DFT results

TiCr (space group P21/m) by r2SCAN meta-GGA → calculated band gap E$_g$ 0.0 eV
YIr3B2 (space group P6/mmm) by DFT (PBEsol) → calculated band gap E$_g$ 0.0 eV
orthorhombic V$_2$B$_3$ (space group Cmcm, no. 63) by r2SCAN meta-GGA → resistivity ρ$_a$ at T = 300 K 13 μΩ·cm, ρ$_b$(300 K) 17 μΩ·cm, resistivity ρ$_c$ at T = 300 K 11 μΩ·cm
tetragonal NiAgIn$_4$ (space group P4/mbm, no. 127), superlattice with 2/2 periodicity by DFT (PBEsol) → ΔE$_f$ -0.1 eV per atom
orthorhombic KVHFI$_2$ (space group Pmmm, no. 47) by SevenNet-0 (machine-learned potential) → V/N 26 Å^3/atom
K2YNpTe4 (space group P2/m) by r²SCAN+rVV10 shifted to the HSE06 gap → static refractive index n(0) 2.49, ε$_∞$ 6.20, refractive index at 589 nm 2.93, zero-frequency electronic birefringence Δn(0) 0.233, birefringence (λ = 589 nm) 0.576, photon energy hν at the 1 per micron onset of direct absorption 2.04 eV
hexagonal MnB$_4$ (space group P6$_3$/mmc, no. 194), (20$\bar{2}$1) facet by r2SCAN meta-GGA → work function Φ 4.9 eV
rhombohedral Rb$_2$CdGeI$_6$ (space group R$\bar{3}$, no. 148) by r²SCAN+rVV10 → mean Bader atomic volume of rubidium 31.7 Å^3, mean Bader atomic volume of cadmium 18.7 Å^3, mean Bader atomic volume of germanium 18.9 Å^3, mean Bader atomic volume of iodine 49.6 Å^3